Computed values

compound & space group & method & result \\
\hline
ZrCoPtZn & F$\bar{4}$3m, No. 216 & DFT-r2SCAN & average net Bader charge per Zr atom 1.69 e; average net Bader charge per Co atom -0.28 e; average net Bader charge per Pt atom -1.64 e; average net Bader charge per Zn atom 0.22 e \\
SiP$_{2}$O$_{7}$ (silicon pyrophosphate) & P$\bar{1}$, No. 2 & DFT-r2SCAN & average net Bader charge per Si atom 3.39 e; average net Bader charge per P atom 3.92 e; average net Bader charge per O atom -1.60 e \\
Ta$_{3}$W & Pm$\bar{3}$n, No. 223 & DFT-r2SCAN & average net Bader charge per Ta atom 0.43 e; average net Bader charge per W atom -1.28 e \\
SrCa$_{2}$Au$_{3}$ & Cmmm, No. 65 & DFT-r2SCAN & average net Bader charge per Sr atom 1.34 e; average net Bader charge per Ca atom 1.39 e; average net Bader charge per Au atom -1.38 e \\
Y$_{11}$Ir$_{5}$O$_{28}$ & P1, No. 1 & DFT-r2SCAN & average net Bader charge per Y atom 2.25 e; average net Bader charge per Ir atom 1.98 e; average net Bader charge per O atom -1.24 e \\
TbRu2CP & Cmcm & DFT-r2SCAN & average net Bader charge per Tb atom 1.74 e; average net Bader charge per Ru atom 0.01 e; average net Bader charge per C atom -1.15 e; average net Bader charge per P atom -0.60 e \\
HfIr$_{2}$Al$_{3}$ & Pmc2$_{1}$, No. 26 & DFT-r2SCAN & average net Bader charge per Hf atom 1.64 e; average net Bader charge per Ir atom -3.59 e; average net Bader charge per Al atom 1.85 e \\
YScAg$_{4}$ & Cmmm, No. 65 & DFT-r2SCAN & average net Bader charge per Y atom 1.67 e; average net Bader charge per Sc atom 1.57 e; average net Bader charge per Ag atom -0.81 e \\
C$_{10}$H$_{5}$BrO$_{3}$ & P$\bar{1}$, No. 2 & r2SCAN+rVV10 & average net Bader charge per C atom 0.29 e; average net Bader charge per H atom 0.13 e; average net Bader charge per O atom -1.19 e; average net Bader charge per Br atom -0.02 e \\
Pr$_{2}$MoTe$_{4}$O$_{14}$ & P$\bar{1}$, No. 2 & DFT-r2SCAN & average net Bader charge per Pr atom 2.34 e; average net Bader charge per Mo atom 2.70 e; average net Bader charge per Te atom 2.41 e; average net Bader charge per O atom -1.21 e \\
ZnGa$_{2}$SeS$_{3}$ & P1, No. 1 & DFT-r2SCAN & average net Bader charge per Zn atom 0.93 e; average net Bader charge per Ga atom 1.26 e; average net Bader charge per Se atom -0.73 e; average net Bader charge per S atom -0.91 e \\
MgCoIO$_{6}$ & P312, No. 149 & DFT-r2SCAN & average net Bader charge per Mg atom 1.79 e; average net Bader charge per Co atom 1.52 e; average net Bader charge per I atom 3.60 e; average net Bader charge per O atom -1.15 e \\
CoRh$_{2}$ & P4/nmm, No. 129 & DFT-r2SCAN & average net Bader charge per Co atom 0.19 e; average net Bader charge per Rh atom -0.09 e \\
Cs4CaCd3Cl12 & Im-3m & r2SCAN+rVV10 & average net Bader charge per Cs atom 0.88 e; average net Bader charge per Ca atom 1.58 e; average net Bader charge per Cd atom 1.24 e; average net Bader charge per Cl atom -0.74 e \\
CaYPdCu & Amm2, No. 38 & DFT-r2SCAN & average net Bader charge per Ca atom 1.32 e; average net Bader charge per Y atom 1.57 e; average net Bader charge per Pd atom -1.71 e; average net Bader charge per Cu atom -1.19 e \\
Na$_{2}$NiAlF$_{7}$ & Imma, No. 74 & r2SCAN+U & average net Bader charge per Na atom 0.92 e; average net Bader charge per Ni atom 1.51 e; average net Bader charge per Al atom 2.64 e; average net Bader charge per F atom -0.86 e \\
TiTaMnFe & P4mm, No. 99 & DFT-r2SCAN & average net Bader charge per Ti atom 1.27 e; average net Bader charge per Ta atom 0.75 e; average net Bader charge per Mn atom -0.92 e; average net Bader charge per Fe atom -1.10 e \\
BaSrZn$_{2}$In$_{2}$ & P$\bar{3}$m1, No. 164 & DFT-r2SCAN & average net Bader charge per Ba atom 1.24 e; average net Bader charge per Sr atom 1.30 e; average net Bader charge per Zn atom -0.53 e; average net Bader charge per In atom -0.74 e \\
C20H28NiS6 & P-1 & r2SCAN+rVV10 & average net Bader charge per Ni atom 0.60 e; average net Bader charge per C atom -0.08 e; average net Bader charge per H atom 0.01 e; average net Bader charge per S atom 0.10 e \\
La$_{3}$Ni$_{3}$Si & C2/m, No. 12 & DFT-r2SCAN & average net Bader charge per La atom 1.20 e; average net Bader charge per Ni atom -1.03 e; average net Bader charge per Si atom -0.50 e \\
Mg$_{2}$PtAu & P4/mmm, No. 123 & DFT-r2SCAN & average net Bader charge per Mg atom 1.62 e; average net Bader charge per Pt atom -1.83 e; average net Bader charge per Au atom -1.42 e \\
Ti$_{2}$AuZn$_{2}$ & P4/mbm, No. 127 & DFT-r2SCAN & average net Bader charge per Ti atom 1.34 e; average net Bader charge per Au atom -1.30 e; average net Bader charge per Zn atom -0.69 e \\
CeCoCd & Cmcm, No. 63 & DFT-r2SCAN & average net Bader charge per Ce atom 1.09 e; average net Bader charge per Co atom -0.85 e; average net Bader charge per Cd atom -0.24 e \\
InTa(PO$_{4}$)$_{2}$(SO$_{4}$) & Cc, No. 9 & DFT-r2SCAN & average net Bader charge per In atom 2.19 e; average net Bader charge per Ta atom 3.15 e; average net Bader charge per P atom 3.91 e; average net Bader charge per S atom 4.16 e; average net Bader charge per O atom -1.44 e \\